Simulation summary

With DFT (r2SCAN), we obtain for trigonal Al1 F6 Sc1 (space group P312) a unit-cell volume (8 atoms) of 92.08 Å³.

With PET-OMat-S (machine-learned potential), we obtain for tetragonal Fe2 Pd1 Pt1 (space group P4mm) a unit-cell volume (4 atoms) of 55.45 Å³.

With DFT (PBEsol), we obtain for Pd4Au3Ag2In3 (space group P-3m1) a unit-cell volume of 201.7 Å³ and a number of formula units Z of 1.

With PET-MAD-S 1.6+D3(BJ) (machine-learned potential), we obtain for 1T-HfSe2 (space group P-3m1) a unit-cell volume of 75.27 Å³, a number of atoms in the cell of 3 and a volume per atom of 25.09 Å³.

With BKS (force field), we obtain for fluorite-type SiO2 a unit-cell volume (12 atoms) of 82.17 Å³.

With DFT (r2SCAN), we obtain for trigonal Al3 N1 P2 (space group P3m1) a unit-cell volume of 101.1 Å³, a number of formula units Z of 1 and a volume per atom of 16.84 Å³.

Calculations on hexagonal H1 Se1 Ti1 (space group P-6m2) with r²SCAN+rVV10 yield a unit-cell volume of 36.63 Å³ and a number of atoms in the cell of 3.

With rVV10, we obtain for MgHfIrZn (space group F-43m) a unit-cell volume (Z = 4) of 273.2 Å³.

Calculations on trigonal Na2 S3 Th1 (space group P-3m1) with r²SCAN+rVV10 yield a unit-cell volume (6 atoms) of 122.6 Å³ and a volume per atom of 20.43 Å³.

Calculations on rhombohedral B6 La1 Ni12 (space group R-3m) with DFT (r2SCAN) yield a unit-cell volume (hexagonal axes, Z = 3) of 576.5 Å³.

With PET-MAD-S 1.6 (machine-learned potential), we obtain for orthorhombic Fr1 Nb1 S2 Se2 Tl2 (space group Fmm2) a unit-cell volume of 1079 Å³ and a number of formula units Z of 4.

With DFT (PBEsol), we obtain for monoclinic Ga1 In1 P1 Sb1 (space group Cm) a unit-cell volume of 428.8 Å³, a number of formula units Z of 4 and a volume per atom of 26.80 Å³.

With DFT (r2SCAN), we obtain for orthorhombic B1 Y1 (space group Cmcm) a unit-cell volume of 147.8 Å³, a number of atoms in the cell of 8 and a volume per atom of 18.47 Å³.

Calculations on Li3Ga (space group Fm-3m) with DFT (PBE) yield a unit-cell volume of 256.8 Å³ and a number of formula units Z of 4.

Calculations on rhombohedral B2 Ga1 O6 Sc1 (space group R-3) with hybrid DFT (HSE06) yield a unit-cell volume (hexagonal axes, Z = 3) of 278.4 Å³.

Calculations on BiCo2O6 (space group P-31m) with hybrid DFT (HSE06) yield a unit-cell volume of 180.7 Å³, a number of atoms in the cell of 18 and a volume per atom of 10.04 Å³.